{"formula": "TlCuF5", "sg": "C2/c", "xc": "r2SCAN+U", "E_above_hull [meV/atom]": 37, "ρ_calc [g/cc]": 5.96, "formation energy with SOC [eV/atom]": -1.904}
{"formula": "Ba2LaNbO6", "sg": "I4/m", "xc": "DFT-PBEsol", "calculated minimum vertical band gap [eV]": 3.269}